| Formula | Space group | Theory | Intraband plasma frequency [eV] |
|---|---|---|---|
| Ni₃YSi₂ | Imma, No. 74 | r2SCAN, from the optical spectrum | 3.49 |
| Sc₂MgS₃ | I4/mmm, No. 139 | r2SCAN, from the optical spectrum | 4.20 |